First-principles data

| Compound | Space group | Functional | Average DOS within approximately ±0.2 eV of the Fermi level [states/eV per atom] |
|---|---|---|---|
| Ga<sub>2</sub>B<sub>2</sub>NP<sub>3</sub> | P3m1 | TASK | 0.065 |